Computed values

monoclinic La$_{4}$PtPS$_{2}$ (P2/m)
functional: r2SCAN+rVV10
formation energy: -1.95 eV/atom

gypsum (CaSO$_{4}$·2H$_{2}$O)
functional: r2SCAN+rVV10
formation energy: -1.75 eV/atom
experiment: formation enthalpy = -2021.1 kJ/mol for CaSO4(H2O)2 (gypsum, 298 K)

orthorhombic Pb$_{3}$MgS$_{4}$ (Amm2)
functional: MACE-MPA-0 (machine-learned potential)
formation energy: -0.65 eV/atom

Sc4FeCo (P4/mmm)
functional: r²SCAN
formation energy: -0.10 eV/atom

tetragonal Mg$_{3}$WNi$_{12}$ (P4/mmm)
functional: SevenNet-l3i5 (machine-learned potential)
formation energy: -0.11 eV/atom

CuAuGe (I-4m2)
functional: r²SCAN
formation energy: 0.06 eV/atom

tetragonal Ru$_{2}$ZnGe (P4/mmm)
functional: r²SCAN
formation energy: -0.12 eV/atom

orthorhombic K$_{3}$RbCd$_{2}$Cl$_{4}$Br$_{4}$ (Amm2)
functional: PET-OMAD-S+D3(BJ) (machine-learned potential)
formation energy: -1.65 eV/atom

cubic Ba$_{2}$GaTaO$_{6}$ (Fm$\bar{3}$m)
functional: RPA@r2SCAN
formation energy: -3.04 eV/atom

BaSr3Ge2Se8 (Pm)
functional: r²SCAN
formation energy: -1.51 eV/atom

orthorhombic GeS (Pnma), sheet, 1 layer
functional: MS2
remark: doubtful: it includes the strain energy of another functional's geometry
formation energy: -0.22 eV/atom

orthorhombic SrMg$_{2}$Al (Cmcm)
functional: r²SCAN
formation energy: -0.14 eV/atom

orthorhombic zinc monoantimonide
functional: r²SCAN
formation energy: -0.07 eV/atom
experiment: formation enthalpy = -4.552 kcal/mol, or -0.0987 eV/atom (298 K)

CaPtMnSi2 (I-4m2)
functional: PBEsol
formation energy: -0.72 eV/atom

triclinic C$_{22}$H$_{30}$CdCl$_{2}$N$_{10}$O$_{6}$S$_{2}$ (P$\bar{1}$)
functional: r2SCAN+rVV10
formation energy: -0.20 eV/atom

monoclinic Mo$_{2}$ZrTiSi$_{4}$ (Pm)
functional: PBEsol
formation energy: -0.57 eV/atom